crystal	symmetry	functional	result
orthorhombic tungsten phosphide	-	DFT-PBEsol	unit cell volume 114.2 Å³; number of formula units Z 4
As1 Cu1 K4 Li1 Sb1	#8	PET-OMat-S (machine-learned potential)	cell volume 513.9 Å³; number of atoms in the cell 16
O9 Sn2 Sr3 Zr1	#65	rigid-ion Morse (force field)	unit cell volume (30 atoms) 413.4 Å³
Ca1 Ge1 N2 Si1 Sr1	#6	PET-OMat-S (machine-learned potential)	unit cell volume (12 atoms) 203.5 Å³
Au1 Cu1	#141	r²SCAN+D3(BJ)-ATM	unit cell volume 116.2 Å³; number of formula units Z 4; volume per atom 14.53 Å³
Hf2 Re1 S5 Te1	#8	r²SCAN+D3(BJ)	unit-cell volume 384.0 Å³; number of formula units Z 2
strontium titanate	#38	DFT-r2SCAN	volume of the unit cell 120.0 Å³; number of formula units Z 2
wurtzite germanium carbide	#186	DFT-PBEsol	unit-cell volume (4 atoms) 47.47 Å³; volume per atom 11.87 Å³
Ag1 Ca4 Ir1	#15	DFT-r2SCAN	unit cell volume 695.0 Å³; number of atoms in the cell 24
Al6 Au2 Co5	#123	DFT-r2SCAN	unit cell volume (26 atoms) 326.0 Å³
Ga3 In3 Se1 Te5	#8	HSE06+D3	volume of the unit cell 778.9 Å³; number of atoms in the cell 24; volume per atom 32.46 Å³
Cu1 La1 Ni2	#160	DFT-r2SCAN	conventional cell volume (hexagonal axes, Z = 3) 210.1 Å³
Ba1 Cd1 Cu4 O6	#25	SevenNet-0 (machine-learned potential)	cell volume 167.9 Å³; number of formula units Z 1; volume per atom 13.99 Å³
double perovskite La₂NiRuO₆	-	MACE-MPA-0 (machine-learned potential)	unit cell volume (20 atoms) 252.8 Å³
Ga2 Ti5 W1	#139	DFT-HSE06	cell volume V (16 atoms) 256.4 Å³
Ag5In	P-62m	optB88-vdW	unit cell volume 110.1 Å³; number of formula units Z 1; volume per atom 18.34 Å³
Fe3N	I41/amd	DFT-r2SCAN	unit cell volume (Z = 8) 363.8 Å³
Cs2MgSe2	Ibam	r²SCAN+rVV10	volume of the conventional unit cell 732.2 Å³; number of formula units Z 4
Cr1 Ru1 V6	#123	DFT-r2SCAN	volume of the conventional unit cell (8 atoms) 103.3 Å³
weberite-type La$_3$TaO$_7$	#63	r²SCAN+rVV10	volume of the conventional unit cell (Z = 4) 663.5 Å³
Li2 Nb1 O6 Sb1	#83	DFT-PBEsol	cell volume 112.2 Å³; number of formula units Z 1; volume per atom 11.22 Å³
C14 ZrV$_2$	-	r²SCAN+D3(BJ)+SOC	volume of the conventional unit cell (12 atoms) 193.0 Å³
Mn2FeTaO6	R3	r²SCAN+U	volume of the unit cell (hexagonal axes, 30 atoms) 334.8 Å³; volume per atom 11.16 Å³
Ag2 Pd1 Y3	#123	MACE-MPA-0 (machine-learned potential)	volume of the unit cell 141.2 Å³; number of formula units Z 1
O4 Rb2 Zn3	#72	r²SCAN+rVV10	unit cell volume (Z = 4) 550.4 Å³
Zr3Co2Au	P4/mmm	DFT-r2SCAN	cell volume V 105.9 Å³; number of formula units Z 1
As1 In5 Sb4	#166	PET-OMAD-S (machine-learned potential)	unit-cell volume (hexagonal axes) 792.7 Å³; number of formula units Z 3
Au4 Ca1 Sr1 Y2 Zn4	#12	DFT-r2SCAN	unit cell volume 533.5 Å³; number of formula units Z 2; volume per atom 22.23 Å³
Bi1 Ca6 N2 Sb3 Sc2	#5	DFT-PBEsol	cell volume V 666.6 Å³; number of formula units Z 2; volume per atom 23.81 Å³
spinel ZnSc$_2$S$_4$	-	HSE06+D3	cell volume V (Z = 8) 1118 Å³; volume per atom 19.96 Å³
Ni7 Pd3	#12	DFT-r2SCAN	unit-cell volume (Z = 2) 240.0 Å³
Eu3 Mg2 O16 Si4 Sr3	#13	DFT-r2SCAN	volume of the conventional unit cell 714.6 Å³; number of formula units Z 2